{"compound": "triclinic CdHgC4N4Se3S", "space_group": "P1", "method": "r²SCAN", "minimum optical phonon frequency ω_min at the Γ point (imaginary modes negative) [1/cm]": 33.53}
{"compound": "LaScCu2O2Te2", "space_group": "P4mm", "method": "SevenNet-l3i5 (machine-learned potential)", "minimum optical phonon frequency ω_min at the Γ point (imaginary modes negative) [1/cm]": 24.55}